Calculations on C10H13Cl2N3O4 (P-1) with r2SCAN+rVV10 yield a me* (6° from [1−10]) of 4.9 m_e, a me* (4° from [110]) of 7.1 m_e and an effective electron mass at 3° to the ab-plane normal of 30 m_e. With r2SCAN with HSE06 band edges, we obtain for Sc replacing Mg (Sc(Mg)) in Li2MgBr4 (Cmmm) an emission linewidth at room temperature for hole capture by the 0 charge state of 0.49 eV. Calculations on CsZn2PuBr8 (R-3) with r2SCAN+rVV10 yield an E(VB) − E(VB−1) in the spin channel of the valence-band maximum of 0.18 eV and a separation of the valence-band edges of the two spin channels of 0.71 eV. Calculations on K4AtO5 (I4) with r²SCAN yield an atomic volume of 18.6 A^3/atom. Calculations on Na5V2N5 (C2/m) with r²SCAN yield a closest V–N contact distance of 1.70 Å and a closest Na–N contact distance of 2.40 Å. With HSE06, we obtain for CaYb2O4 (Pnma) a computed band gap of 4.57 eV. With r²SCAN, we obtain for Mn5Sb (Cmmm) a log-log slope of magnetic moment versus volume of 0.71 and a bulk modulus under hydrostatic loading of 67.0 GPa. With r²SCAN, we obtain for LaCuAu3 (Cmcm) a ⟨q_Bader⟩(La) of 1.75 e, a ⟨q_Bader⟩(Cu) of 0.14 e and a ⟨q_Bader⟩(Au) of -0.63 e. Calculations on Mg6Ag3Ga (P21/m) with r²SCAN yield a Vzz(Ga) of 1.19 ×10²¹ V/m², a η of the EFG at Ga of 0.35, an absolute value of eQV_zz/h at the gallium nucleus of 4.92 MHz and a highest Ga NQR frequency of 2.51 MHz. Calculations on La replacing Ca (La(Ca)) (14-fold site) in Ca3Pd2 (R-3) (1/18 substitution) with r²SCAN yield an average DOS within approximately ±0.4 eV of the Fermi level of 0.422 states/eV per atom. With r²SCAN, we obtain for LaCuS2 (P21/c) a static k value of 18.5. With r²SCAN, we obtain for Sr2Pd4InGa3 (P-4m2) a C_abs/V of a small sphere in water (400–700 nm) of 35 μm²/μm³ and a C_abs/V of a small sphere in water (700–1350 nm) of 3.6 μm²/μm³. Calculations on Sr2Pd3O8 (R-3m) (calculated at 300 K) with r²SCAN yield an ω at 50% κph accumulation of 71 cm-1 and an ω at 90% κph accumulation of 230 cm-1. With r2SCAN+rVV10, we obtain for F-43m NiMnSb(100) on P41212 TeO2(101) (remark: this method failed a lab check: work of separation) a separation work of 1.46 J m⁻². With r²SCAN, we obtain for Sc2RhSi2 (C2/m) an interband ε2 averaged over 800–2500 nm of 28. With r2SCAN+rVV10, we obtain for PbIn2I6 (R3) an atomic volume of 40.8 A^3/atom. Calculations on As replacing Si (As(Si)) in X2-Lu2SiO5 with HSE06 yield a (1+/1−) CTL above the VBM of 4.14 eV, a (1+/1−) CTL below the CBM of 2.11 eV, a (1−/3−) CTL above the VBM of 5.45 eV and a (1−/3−) CTL below the CBM of 0.80 eV. Calculations on SrMn(BO3)2 (R-3) with HSE06 yield a computed band gap of 3.70 eV. With r2SCAN + SOC, we obtain for RbLi2Sb (Pmmn) a valence-band spin-splitting energy of 0.00 meV, a linear spin-splitting coefficient for holes of 0.00 eV Å, a conduction-band spin splitting of 0.00 meV and a linear spin-splitting coefficient of the conduction band of 0.00 eV Å. With strained cells' stresses (r2SCAN+rVV10), we obtain for BiInTe (Pnma) (temperature: 600, bands: hse06, carriers: electrons, doping: 19) a longitudinal modulus used as AMSET input of 34 GPa. With r2SCAN+rVV10 with HSE06 band edges, we obtain for Ta replacing Ge (Ta(Ge)) in alpha-GeTe (R3m) a number of singly occupied orbitals in the +3 charge state of 0.00, a number of singly occupied orbitals in the +2 charge state of 1, a number of singly occupied orbitals in the +1 charge state of 2, a number of singly occupied orbitals in the 0 charge state of 3, a number of singly occupied orbitals in the -1 charge state of 0.00 and a number of singly occupied orbitals in the -2 charge state of 1. Calculations on Ru2MoGa (P4/mmm) with r²SCAN yield a wavelength at the reflectance minimum of 440 nm and a reflectivity at the bottom of the spectral dip of 54 %. Calculations on Ti5In2C3 (R-3m) with r²SCAN yield a CIELAB lightness of 76, a CIELAB a* (+ red, − green) of 1, a yellowness (b*) of 2 and a metric chroma C*ab of 2. With PBEsol, we obtain for a (100) slab of U2Pd2In (P4/mbm) (7.5-Å-thick slab) a work function Φ of 3.72 eV. With r2SCAN+rVV10, we obtain for Cs3InCl4 (Cmcm) an average QTAIM atomic volume of Cs of 35.4 Å³, an average QTAIM atomic volume of In of 32.0 Å³ and an average QTAIM atomic volume of Cl of 32.7 Å³. With r2SCAN+rVV10 shifted to the HSE06 gap, we obtain for CeCd3As3 (Cmcm) a computed absorption edge offset above Eg of 0.04 eV, a direct optical absorption onset E_onset at 10 μm⁻¹ of 1.98 eV, an absorption coefficient at 589 nm from direct transitions of 14 per μm and an ideal solar cell efficiency η (thickness L = 0.5 μm, direct absorption) of 31.6 %. With r²SCAN, we obtain for CeEuV2O8 (I-4m2) a Ce 5d partial density of states at the Fermi level per eV per Ce atom of 0.026, a Ce 4f partial density of states at the Fermi level per eV per Ce atom of 4.63, a Eu 5d partial density of states at the Fermi level per eV per Eu atom of 0.020, a Eu 4f partial density of states at the Fermi level per eV per Eu atom of 5.42, a V 3d partial density of states at the Fermi level per eV per V atom of 0.098 and an O 2p partial density of states at the Fermi level per eV per O atom of 0.035. Calculations on a film of TaP(101) on B4C(010) with r2SCAN+rVV10 with HSE06 band edges (remark: this method failed a lab check: a barrier's change between two metals on one substrate) yield a barrier height ΦBn of 1.96 eV and a barrier height ΦBp of 1.82 eV. Calculations on a random solid solution of CdxMg1−xSe (x = 0.371) (F-43m) with r2SCAN+rVV10 yield a mixing energy of 1.5 meV/atom, a ΔH_mix/[x(1 − x)] of 0.013 eV per shared site, a ρ_calc of 4.20 g cm⁻³ and a relative volume of mixing ΔV_mix/V_Vegard of -0.1 %. With r²SCAN, we obtain for Pd2PtAg2Au2 (C2/m) a CIELAB lightness of 82, a CIELAB a* (+ red, − green) of 1, a yellowness (b*) of 5 and a metric chroma C*ab of 5. Calculations on Li on Zn's site in Zn2SnO4 (Cmmm) (in the growth that favours it most) with r2SCAN with HSE06 band edges (remark: further charges may be stable) yield a formation energy in the 0 charge state with the Fermi level at the valence band maximum of 1.32 eV and a formation energy in the -1 charge state with the Fermi level at the valence band maximum of 2.40 eV. Calculations on the (111) surface of Ni2Te3O8 (C2/c) with r²SCAN yield an energy change upon H2O adsorption on a metal or metalloid ion of -0.90 eV, an energy change upon CO adsorption on a metal or metalloid ion of -0.64 eV and an adsorption energy difference (CO minus H2O) at a metal or metalloid cation site of 0.27 eV.